Simulation summary

Q: What does LAK give for CaMgCu4Si2Se6Te2 (space group #8) (remark: doubtful: it includes the strain energy of another functional's geometry)?
A: The E_f is -0.61 eV/atom.

Task: estimate the r2SCAN+rVV10 result for ZrTeS4 (space group #12).
Answer: E_f -0.85 eV/atom

Q: What does DFT-PBEsol give for MgCdS2 (space group Pmc21)?
A: The E_f is -1.02 eV/atom.

Q: What does r2SCAN+D3(BJ)-ATM give for ordered Hf0.5Zr0.5SiO4 (space group #119)?
A: The E_f is -3.47 eV/atom.

Q: What does DFT-r2SCAN give for Ta2SnO6 (space group #12)?
A: The E_f is -2.66 eV/atom.

Q: What does r2SCAN+rVV10 give for MnN2Cl2 (space group #12)?
A: The E_f is -1.01 eV/atom.

Task: estimate the DFT-r2SCAN result for CaMgPb (space group #62).
Answer: E_f -0.58 eV/atom

Task: estimate the r2SCAN+rVV10 result for HoSbBr6 (space group C2).
Answer: E_f -1.39 eV/atom

Task: estimate the DFT-PBEsol result for Pt6Ga5Sn (space group #189).
Answer: E_f -0.62 eV/atom

Q: What does DFT-r2SCAN give for Y4Ru3Cu (space group P4/mmm)?
A: The E_f is -0.33 eV/atom.

Q: What does DFT-r2SCAN give for Rh4Pd4Zn6Te (space group #107)?
A: The E_f is -0.47 eV/atom.

Task: estimate the DFT-PBEsol result for Cr2Se3 (space group R-3c).
Answer: E_f -0.46 eV/atom
As measured, Cr2Se3 (γ) has a formation enthalpy of -246.7 kJ/mol (298.15 K, from Gibbs energy at 453 K and calorimetric entropies, electrochemical cell).